Compound, Space group, Case, Functional, Result
monoclinic Ir2GaGe, "P21/m, #11", -, "a learned potential, harmonic, on a structure that the potential relaxed and DFT didn't", ratio of the lowest phonon gap's upper edge to its lower (1 if there is no gap) by a learned potential 1; zero-point energy by a learned potential 31.4 meV per atom; vibrational entropy at 298 K by a learned potential 132.0 J/(mol K)
cubic Mg8Pb3Ge, "Pm-3m, #221", -, DFT-PBEsol, mean linear thermal expansion coefficient at 300 K 18.14 10⁻⁶/K; mean Grüneisen parameter at 300 K 1.483; heat capacity at constant pressure at 300 K 290.3 J/(mol K); entropy at 298.15 K 434.9 J/(mol K)
LiSbTe2, R-3m, temperature: 300, "PET-OMAD, anharmonic (SCPH), at 300 K (on a structure that the potential relaxed and DFT didn't)", volume at 300 K by SCPH in a learned potential 27.96 Å³ per atom; vibrational entropy at 300 K by SCPH in a learned potential 176.0 J/(mol K)
monoclinic Li2Ag4O3, "C2/m, #12", -, "PBEsol, quasi-harmonic to first order, at constant pressure", heat capacity at constant pressure at 300 K by PBEsol 198.9 J/(mol K)